DFT results

GaN:(Li–O) by VASP (PBE+U) → level above the valence edge 0.8984 eV, DLTS peak temperature 369 K, luminescence energy 1.83 eV, radiative electron capture coefficient 0.190 10⁻¹³ cm³/s